Computed values

monoclinic BaAu2GeSe2S2 (No. 5), evaluated at temperature T = 600 K / r2SCAN+rVV10 / heat-carrier mean free path (median): 6.2 nm / κ-weighted median phonon speed: 1.2 km/s / median relaxation time τ of the heat carriers: 5.1 ps
tetragonal CaPbMg14Te16 (No. 115) / r²SCAN / net spin moment: 0.00 μB/atom
Nb3Cr2Ru (P4/mmm) / r²SCAN / real part of the dielectric function at 633 nm: 10 / dielectric loss factor ε″ at 633 nm wavelength: 37
monoclinic La3Mg2SbO9 (No. 14) / r²SCAN / E_hull: 0.0 meV/atom / energy of cohesion: 6.00 eV atom⁻¹ / calculated density: 6.38 g/cm3 / DFT+SOC formation energy: -3.108 eV atom⁻¹
orthorhombic EuMgH4 (No. 36) / r²SCAN / modulus of elasticity in shear: 29.5 GPa / Young's modulus: 72.1 GPa / negative ratio of transverse to axial strain: 0.22 / calculated density: 4.27 g/cm3 / bulk modulus (K): 41.4 GPa / universal anisotropy: 1.1
Pd3Ag2Se2 (C2/m) / r²SCAN / 4d-projected local density of states at the Fermi level per eV per palladium atom: 0.38 / 4d-projected local density of states at the Fermi level per eV per silver atom: 0.054 / 4p-projected local density of states at the Fermi level per eV per selenium atom: 0.51
double perovskite strontium nickel molybdate (No. 87), (101)-oriented surface, a half-occupied layer of Ni termination above O, from the bulk band edges / HSE / CBM depth below vacuum: 2.12 eV
orthorhombic BeSiAsP (No. 24), antisite P on the As sublattice, at the allowed chemical potentials that minimize its formation energy / r2SCAN with HSE06 band edges / defect formation enthalpy with the Fermi energy at midgap: -0.06 eV
rhombohedral BaRhPd2Ga4 (No. 166) / r²SCAN / 5d-projected local density of states at the Fermi level per eV per barium atom: 0.42 / 4d-projected local density of states at the Fermi level per eV per rhodium atom: 0.58 / 4d-projected local density of states at the Fermi level per eV per palladium atom: 0.27 / 4s-projected local density of states at the Fermi level per eV per gallium atom: 0.078 / 4p-projected local density of states at the Fermi level per eV per gallium atom: 0.36
Ba2NiIr3O12 (C2/m) / r2SCAN+U / ρ × λ (worst axis): 59.0 ×10⁻¹⁶ Ω m² / current spin polarisation P: -15 %
orthorhombic Si2N2O(100)/face-centered cubic Al(111) / r2SCAN+rVV10 (remark: this method missed its lab check) / out-of-plane electronic dielectric constant of the film: 3.03
monoclinic Sr2Cu5F14 (No. 15) / r2SCAN+U / mean atomic volume: 12.3 Å³ per atom
orthorhombic PuTe3 (No. 63) / HSE / theoretical bandgap energy: 0.00 eV
orthorhombic CrNbC2 (No. 25) / r²SCAN (remark: without LO-TO splitting) / top zone-centre optical mode: 605 cm⁻¹
orthorhombic RbKAuAs (No. 40), Cd substituting for Au, site fraction 1/8 / r²SCAN / lattice parameter a: 6.273 Å / length of lattice vector b: 7.844 Å / c-axis length: 10.23 Å / average distance from the dopant site to its 2 nearest neighbors: 2.576 Å / change in cell volume per atom: 0.435 %
orthorhombic Rh3PdSn2 (No. 65) / r²SCAN / unscreened plasma frequency: 4.11 eV / Fermi velocity v_F (rms): 4.16 ×10⁵ m/s / ρ_0λ product: 12.7 ×10⁻¹⁶ Ω m² / smallest intraband plasma frequency: 3.69 eV / maximum Drude plasma frequency: 4.56 eV / ρλ along the most favorable axis: 10.7 ×10⁻¹⁶ Ω m²